Simulation summary

formula	symmetry	functional	result
stibnite Sb2S3	Pnma	PET-OMATPES (a learned potential that was trained on r2SCAN), at its own relaxed structure and not DFT's	unit cell volume 515.4 Å³; number of formula units Z 4; volume per atom 25.77 Å³
La2Pd6B	Fm-3m	DFT (r2SCAN)	unit cell volume 628.2 Å³; number of atoms in the cell 36
WCu3	I4/mmm	DFT (r2SCAN)	unit cell volume 100.8 Å³; number of formula units Z 2
ordered ZnS0.5Te0.5	R3m	MACE-MPA-0 (machine-learned potential)	unit cell volume (hexagonal axes, 12 atoms) 296.4 Å³; volume per atom 24.70 Å³
Sr2Pd4As3P	P-4m2	DFT (r2SCAN)	unit cell volume 195.7 Å³; number of formula units Z 1
Sc3Ni6Sn5	Immm	DFT (r2SCAN)	unit cell volume (28 atoms) 472.6 Å³; volume per atom 16.88 Å³
ScRu2RhGa4	R-3m	DFT (r2SCAN)	unit cell volume (hexagonal axes) 347.5 Å³; number of atoms in the cell 24
B5P2AsSb2	R3m	DFT (r2SCAN)	unit cell volume (hexagonal axes, Z = 3) 438.4 Å³
Nb3TiSi2Sn2	P-6m2	DFT (PBEsol)	unit cell volume (Z = 2) 297.2 Å³
HfSbTe4	C2/m	rVV10	unit cell volume (Z = 2) 395.3 Å³; volume per atom 32.94 Å³
VWGe2Si2	P4/mmm	DFT (r2SCAN)	unit cell volume 83.18 Å³; number of formula units Z 1
CsCl-type CsAu	Pm-3m	DFT (PBEsol)	unit cell volume 72.18 Å³; number of atoms in the cell 2; volume per atom 36.09 Å³